DFT results

Compound & Space group & System & Functional & Remark & Result \\
\hline
ordered Hf0.5Zr0.5O2 & Pc & Mg-W pair (Mg(Hf)–W(Hf)), ordered mixed crystal & hybrid DFT (HSE06) & - & total magnetization for charge state q = +1 1 μB; total magnetization for charge state q = 0 0 μB; total magnetization for charge state q = -1 1 μB; total magnetization for charge state q = -2 2 μB; total magnetization for charge state q = -3 3 μB \\
indium phosphide InP & - & S-Zn pair (S(P)–Zn(In)) & hybrid DFT (HSE06) & - & total magnetization for charge state q = 0 0 μB \\
monoclinic ZrO2 & P21/c & Ca-Ga pair (Ca(Zr)–Ga(Zr)) & hybrid DFT (HSE06) & the host may rearrange around Ca_Zr–Ga_Zr(+1); a lower state of Ca_Zr–Ga_Zr(+1) may be missing; a level of Ca_Zr–Ga_Zr may be missing & total magnetization for charge state q = +1 2 μB \\
rutile SnO2 & - & Ga-Sb pair (Ga(Sn)–Sb(Sn)) & hybrid DFT (HSE06) & - & total magnetization for charge state q = +2 2 μB; total magnetization for charge state q = +1 1 μB; total magnetization for charge state q = 0 0 μB \\
gallium arsenide GaAs & - & As-Se pair (As(Ga)–Se(As)) & hybrid DFT (HSE06) & - & total magnetization for charge state q = +1 0 μB \\